Simulation summary

- tetragonal Y₃BC₃ [P4/mmm]: DFT (r2SCAN) net magnetic moment μ 0.00 Bohr magnetons per atom
- rhombohedral Ta₂Mo₂O₁₁ [R3̄m], atomically thin sheet, 1L: CHGNet 0.3.0+D3(BJ) (machine-learned potential) cleavage energy E_cl 0.47 J/m2